First-principles data

r2SCAN with HSE06 band edges run on cubic La2O3 [Ia-3, no. 206], Ca incorporated on the La sublattice, site 24d at 0.28 0 0.25 (remark: further charges may be stable) finished: charge-state transition level (+/-) referenced to the VBM = 0.88 eV, charge-state transition level (+/-) under the CBM = 4.04 eV